Simulation summary

Compound & Space group & experiment & Functional & Result \\
\hline
Ta2Rh2GaSb & I-42d & - & r²SCAN & band-gap shift per unit pressure 0.0 meV/GPa; calculated change in band gap per unit volumetric strain 0.00 eV; calculated volume deformation potential of the minimum direct band gap 0.00 eV; bulk modulus (K) 185 GPa \\
AlScO3 & P21/m & AlScO3 (GdFeO3-type perovskite, Pnma): bulk modulus = 218 GPa (isothermal, from high-pressure compression) & r²SCAN & band-gap shift per unit pressure 22.7 meV/GPa; calculated change in band gap per unit volumetric strain -3.62 eV; calculated volume deformation potential of the minimum direct band gap -3.03 eV; bulk modulus (K) 160 GPa \\
Mn3Co2O8 & Pmn21 & - & r2SCAN+U & band-gap shift per unit pressure 6.3 meV/GPa; calculated change in band gap per unit volumetric strain -1.01 eV; calculated volume deformation potential of the minimum direct band gap -1.07 eV; d ln μ/d ln V of the magnetic moment μ 0.35; bulk modulus (K) 161 GPa \\
ordered Ba0.75Ca0.25S & Cmmm & - & r2SCAN+rVV10 & band-gap shift per unit pressure -42.8 meV/GPa; calculated change in band gap per unit volumetric strain 2.11 eV; bulk modulus (K) 49.4 GPa \\
In4Bi2S9 & P-3c1 & - & r²SCAN & band-gap shift per unit pressure 16.9 meV/GPa; calculated change in band gap per unit volumetric strain -1.28 eV; calculated volume deformation potential of the minimum direct band gap -1.62 eV; bulk modulus (K) 75.9 GPa \\
LaAgMgTe3 & P21/m & - & r2SCAN+rVV10 & band-gap shift per unit pressure -40.9 meV/GPa; calculated change in band gap per unit volumetric strain 1.73 eV; calculated volume deformation potential of the minimum direct band gap 1.80 eV; bulk modulus (K) 42.3 GPa \\
CrInS3 & Cmc21 & - & r2SCAN+rVV10 & band-gap shift per unit pressure -52.5 meV/GPa; calculated change in band gap per unit volumetric strain 2.05 eV; calculated volume deformation potential of the minimum direct band gap 1.60 eV; d ln μ/d ln V of the magnetic moment μ 0.20; bulk modulus (K) 39.0 GPa \\
C3H6N8Na2O4 & P-1 & - & r2SCAN+rVV10 & band-gap shift per unit pressure -55.6 meV/GPa; calculated change in band gap per unit volumetric strain 1.11 eV; calculated volume deformation potential of the minimum direct band gap 1.08 eV; bulk modulus (K) 20.0 GPa \\
Cu2SrSe2 & P-3m1 & - & r²SCAN & band-gap shift per unit pressure 55.0 meV/GPa; calculated change in band gap per unit volumetric strain -3.60 eV; calculated volume deformation potential of the minimum direct band gap -3.60 eV; bulk modulus (K) 65.4 GPa \\
HfTeS4 & P2/m & - & r2SCAN+rVV10 & band-gap shift per unit pressure -63.4 meV/GPa; calculated change in band gap per unit volumetric strain 1.67 eV; calculated volume deformation potential of the minimum direct band gap 1.71 eV; bulk modulus (K) 26.3 GPa \\
Ag2BaTe2 & P-1 & - & r2SCAN+rVV10 & band-gap shift per unit pressure 40.4 meV/GPa; calculated change in band gap per unit volumetric strain -1.48 eV; calculated volume deformation potential of the minimum direct band gap -1.48 eV; bulk modulus (K) 36.6 GPa \\
V2Ti3O9 & C2/c & - & r2SCAN+U & band-gap shift per unit pressure -3.9 meV/GPa; calculated change in band gap per unit volumetric strain 0.85 eV; calculated volume deformation potential of the minimum direct band gap 0.85 eV; d ln μ/d ln V of the magnetic moment μ 0.29; bulk modulus (K) 219 GPa \\